Computed values

[r2SCAN] Pb3ZnSTe3 [Amm2]: computed VBM–CBM gap = 1.03 eV
[r2SCAN] CoSbTe [P2/m, No. 10]: Co–Te nearest-neighbor distance = 2.50 Å, Co–Sb nearest-neighbor distance = 2.56 Å
[r2SCAN] Zr6RhAl2 [P-62m, No. 189]: R at λ = 450 nm = 55 %, R at λ = 550 nm = 53 %, R at λ = 633 nm = 54 %, R at λ = 650 nm = 54 %
[r2SCAN] Nb2OsPtSn2 [I-42d, No. 122]: V/N = 20.1 Å³ per atom
[r2SCAN] PtP2O7 (platinum(IV) pyrophosphate) [P21/c, No. 14], absolute temperature 300 K: intragrain lattice thermal conductivity along a for a grain size of 100 nm = 3.6 W m⁻¹ K⁻¹, intragranular κ_lat along the b axis (grain size 100 nm) = 3.8 W m⁻¹ K⁻¹, κ_L ∥ c (within one 100 nm grain) = 4.9 W m⁻¹ K⁻¹
[r2SCAN] Al3Ir deposited on a-ZrO2 (remark: a learned potential made the glass): vacuum WF of the gate electrode with the dielectric removed = 4.09 eV, work per unit area to separate the interface without relaxation = 2.30 J/m^2
[r2SCAN+rVV10] C75H25 glass (mass density 1.807 g cm⁻³) (remark: a learned potential made the glass): hydrostatic pressure = 0.2 GPa
[r2SCAN+rVV10] Rb2AgAsS4 [Fddd, No. 70]: E(VB) − E(VB−1) = 0.00 eV
[HSE06] hexagonal germanium oxide, nitrogen dopant on an oxygen site (remark: the host may rearrange around N_O(+2)): μ_spin(q = +2) = 1 μ_B
[r2SCAN] titanite-type CaSi2O5 [C2/c, No. 15], absolute temperature 600 K: lattice thermal conductivity along the a axis = 5.1 W m⁻¹ K⁻¹, lattice contribution to the b-axis thermal conductivity = 5.4 W m⁻¹ K⁻¹, κ_L along c = 6.3 W m⁻¹ K⁻¹
[PET-OMat-S (machine-learned potential)] In3GaP4 [Amm2], +2.25% biaxial strain in the (001) plane: V/N = 25.5 Å³ per atom
[HSE06] PbZrO4 [I41/a, No. 88]: computed direct gap E_g^dir = 2.94 eV
[HSE06] Na2Se3 (disodium triselenide) [Pnma, No. 62], fluorine dopant on a selenium site, Wyck. 4c, x/a = 0.25, y/b = 0.25, z/c = 0.84: (-1/+1) charge transition level above the VBM = 0.39 eV, (-1/+1) charge transition level below the CBM = 1.00 eV
[PET-OMat-S (machine-learned potential)] Ba2Pd4As2BiSb [Cmcm, No. 63]: polycrystalline shear modulus in the Voigt-Reuss-Hill approximation = 30.63 GPa, polycrystalline Young's modulus (Hill) = 79.50 GPa, frequency of the highest optical mode at Γ in the computed cell = 192.7 cm-1, formation energy referenced to the I4/mmm phases of BaPd2AsSb and BaPd2AsBi = 2.717 meV per atom, Poisson's ratio ν_H in the Hill approximation = 0.298, polycrystalline longitudinal sound velocity = 3.613 km/s
[WC] Zr2AlC MAX phase [P63/mmc, No. 194]: electronic density of states near the Fermi level (within about 0.2 eV) = 0.335 states/eV per atom
[r2SCAN] stannite CCdTS [I-42m, No. 121]: shear modulus G = 25.6 GPa, elastic modulus (E) = 68.5 GPa, Poisson ratio = 0.34, crystal density = 4.76 g/cm³, modulus of hydrostatic compression = 71.9 GPa, universal elastic anisotropy index = 0.98; vs experiment: density 4.75 g/cm³ (tetragonal, experimental)